First-principles data

HSE06 with spin–orbit coupling gives holes in wurtzite GaSb (#186) a Seebeck coefficient at 900 K (doping 1e+18 per cm³) of 33 μV/K, a Seebeck coefficient at 900 K (doping 1e+19 per cm³) of 307 μV/K and a Seebeck coefficient at 900 K (doping 1e+20 per cm³) of 161 μV/K. r²SCAN with spin–orbit coupling gives holes in PtGeSe4 (C2/m) (remark: The undoped crystal's own electrons and holes change the coefficient by 10 μV/K or more up to 10¹⁸ per cm³ at 600 K and up to 10¹⁹ at 900 K, and the second set's often at heavier doping and lower temperature too. Those values hang on the gap, and on giving electrons and holes the same relaxation time. r2SCAN usually makes a gap too narrow. HSE06 gives these bands a gap of 0.94 eV) a Seebeck coefficient at 900 K (doping 1e+18 per cm³) of 145 μV/K, a Seebeck coefficient at 900 K (doping 1e+19 per cm³) of 339 μV/K, a Seebeck coefficient at 900 K (doping 1e+20 per cm³) of 225 μV/K and a Seebeck coefficient at 900 K (doping 1e+21 per cm³) of 91 μV/K. HSE06 with spin–orbit coupling gives conduction-band electrons in monoclinic Bi2Te2S (#11) a Seebeck coefficient at 900 K (doping 1e+18 per cm³) of -176 μV/K, a Seebeck coefficient at 900 K (doping 1e+19 per cm³) of -185 μV/K, a Seebeck coefficient at 900 K (doping 1e+20 per cm³) of -200 μV/K and a Seebeck coefficient at 900 K (doping 1e+21 per cm³) of -70 μV/K. r²SCAN with spin–orbit coupling predicts that holes in inverse spinel MgGa2O4 (#74) has a Seebeck coefficient at 900 K (doping 1e+18 per cm³) of 869 μV/K, a Seebeck coefficient at 900 K (doping 1e+19 per cm³) of 671 μV/K, a Seebeck coefficient at 900 K (doping 1e+20 per cm³) of 474 μV/K and a Seebeck coefficient at 900 K (doping 1e+21 per cm³) of 282 μV/K.